Q: What does a dielectric-dependent hybrid + spin-orbit coupling give for the AgTaxNb1−xO3 (x = 0.25)/Ba0.5Ca0.5Sn0.25Ge0.75O3 interface, strained to AgTa0.25Nb0.75O3 (001) (remark: this method failed a lab check: barrier for electrons)?
A: The barrier height for electrons going from AgTa0.25Nb0.75O3 to Ba0.5Ca0.5Sn0.25Ge0.75O3 is -0.422 eV.

Task: estimate the HSE06 + spin-orbit coupling result for Si0.5625Ge0.4375/Si0.6875Ge0.3125 on Si0.75Ge0.25(001).
Answer: barrier height for electrons going from Si0.5625Ge0.4375 to Si0.6875Ge0.3125 -0.0531 eV, barrier height for holes going from Si0.5625Ge0.4375 to Si0.6875Ge0.3125 0.127 eV, calculated energy gap of Si0.5625Ge0.4375 0.936 eV and calculated energy gap of Si0.6875Ge0.3125 1.01 eV

Task: estimate the a dielectric-dependent hybrid + spin-orbit coupling result for SrSn0.25Ti0.75O3/Y0.5Bi0.5GaO3 on SrTiO3(001) (remark: this method failed a lab check: barrier for electrons).
Answer: barrier height for electrons going from SrSn0.25Ti0.75O3 to Y0.5Bi0.5GaO3 1.35 eV

Task: estimate the HSE06 + spin-orbit coupling result for the InP/InxGa1−xAs (x = 0.4375) interface, strained to InP (001).
Answer: barrier height for electrons going from InP to In0.4375Ga0.5625As -0.303 eV, barrier height for holes going from InP to In0.4375Ga0.5625As -0.454 eV, calculated energy gap of InP 1.384 eV and calculated energy gap of In0.4375Ga0.5625As 0.627 eV

Task: estimate the HSE06 + spin-orbit coupling result for the InxAl1−xAs (x = 0.375)/AlAs1−xSbx (x = 0.25) interface, strained to InP (001).
Answer: barrier height for electrons going from In0.375Al0.625As to AlAs0.75Sb0.25 0.0288 eV, barrier height for holes going from In0.375Al0.625As to AlAs0.75Sb0.25 -0.140 eV, calculated energy gap of In0.375Al0.625As 1.61 eV and calculated energy gap of AlAs0.75Sb0.25 1.50 eV